Compound, Symmetry, Functional, Incompressibility [GPa]
monoclinic Ca8GaAl2, C2/m, r²SCAN, 28